First-principles data

formula; symmetry; functional; result
half-Heusler UPtSn; -; r²SCAN; "unit-cell volume 296.1 Å³; number of atoms in the cell 12; volume per atom 24.67 Å³"
K5NaTe3; No. 189; PBE; "cell volume 405.7 Å³; number of atoms in the cell 9"
CuZr2O5; No. 2; r²SCAN; "unit-cell volume (48 atoms) 543.8 Å³; volume per atom 11.33 Å³"
Pt2SnSi2; No. 194; r²SCAN; unit cell volume (10 atoms) 176.3 Å³
Au5Ag2; No. 15; PET-MAD-S 1.6 (machine-learned potential); "conventional cell volume 497.1 Å³; number of atoms in the cell 28; volume per atom 17.75 Å³"
BaPdSe2O6; No. 15; r²SCAN; "unit cell volume 690.2 Å³; number of atoms in the cell 40; volume per atom 17.25 Å³"
LiW2O4Br5; No. 2; r2SCAN+rVV10; unit-cell volume (48 atoms) 1064 Å³
ordered Cs0.5K0.5Cl; No. 63; PET-OMat-S (machine-learned potential); cell volume (16 atoms) 602.0 Å³